DFT results

formula; space group; method; formation energy [eV/atom]
YTh2MnC3; P4/mmm; r²SCAN; -0.38